Computed values

## Fr2AsOCl4F [I4mm], -2.4% uniaxial strain along [001], other dimensions held
MN15-L results
calculated E_g (direct): 2.516 eV

## BaLaS2F [P4/nmm]
PBEsol+D3(BJ) results
calculated E_g (direct): 0.189 eV

## Ba3ZnP2O [P4/mmm], at 1.5 GPa
PBEsol+U results
calculated E_g (direct): 0.374 eV

## AgAuS [P21/m], (100)-plane biaxial strain: +2%
r2SCANh results
calculated E_g (direct): 0.809 eV

## Zn5Se2Te3 [R3m]
HSE12s+SOC results
calculated E_g (direct): 1.349 eV

## W2Mo2S7Se [P3m1], (0001)-plane biaxial strain: -0.75%
HSE06+D3(BJ) results
calculated E_g (direct): 1.959 eV
E_strained − E_unstrained: 1.992 meV per atom
half-trace of the in-plane stress tensor (compression negative): -2.542 GPa

## Ga2S2Se [Imm2]
HISS results
calculated E_g (direct): 2.260 eV

## lithium azide (LiN3) [C2/m]
evGW@r2SCAN results
calculated E_g (direct): 8.527 eV

## Y2Se2Te [Immm], in the unit cell of Sc2Se2Te
HSE12 results
calculated E_g (direct): 2.284 eV

## ScInAl2N4 [P2/m], -1% biaxial strain in the (001) plane
r2SCAN meta-GGA results
calculated E_g (direct): 2.325 eV

## Al2Ga2P2AsSb [Pmm2]
HSE06 hybrid DFT results
calculated E_g (direct): 1.300 eV

## GeSi2 [I41/amd]
HSE12s results
calculated E_g (direct): 1.035 eV

## Ga2BP3 [P3m1], -1.2% uniaxial strain along [0001]
GLLB-SC results
calculated E_g (direct): 1.486 eV

## InAl6P7 [R3m], -1% [11-20] uniaxial strain
r2SCAN+D3(BJ) results
calculated E_g (direct): 2.460 eV

## barium orthogermanate (Ba2GeO4) [I4/mmm]
PBEsol+D3(BJ) results
calculated E_g (direct): 2.945 eV

## Mg3ZnO4 [P4/nmm], (001)-plane biaxial strain: -2.25%
r2SCAN meta-GGA results
calculated E_g (direct): 4.475 eV

## Pb2LaTaO6 [R-3]
HSE06 hybrid DFT results
calculated E_g (direct): 3.964 eV
VRH shear modulus G: 40.06 GPa
polycrystalline Young's modulus (Hill): 105.4 GPa
elastic stiffness c11: 154.3 GPa
elastic stiffness c12: 89.80 GPa
elastic stiffness c13: 58.06 GPa

## indium niobate (InNbO4) [F-43m]
HSE06 hybrid DFT results
calculated E_g (direct): 6.023 eV

## Hf3PtSe8 [P-3m1]
r2SCAN+D3(BJ) results
calculated E_g (direct): 1.292 eV

## AcZn2PN4 [I-42m], +2.25% (100) biaxial strain, out-of-plane dimension fixed
DFT (PBEsol) results
calculated E_g (direct): 1.604 eV

## AlBP2 [P-4m2], (001)-plane biaxial strain: -1%
HSE06 hybrid DFT results
calculated E_g (direct): 1.589 eV

## CaAuAs (11-20) [P63mc], thickness t = 4.4 Å
DFT (PBEsol) results
calculated E_g (direct): 0.711 eV

## Cu3AgGa2Al2Te8 [C2], (001)-plane biaxial strain: +1.6%
PBEsol0 results
calculated E_g (direct): 1.464 eV

## CoSbS3 [C2/m], free-standing 2D crystal, 1-layer-thick film
HSE06 hybrid DFT results
remark: doubtful: the gap is so narrow that the bands may be crossed or inverted
calculated E_g (direct): 0.144 eV